Q: What does GGA-PBEsol give for In4PSb3 (space group Cm)?
A: The volume of the conventional unit cell is 514.0 Å³ and the number of atoms in the cell is 16.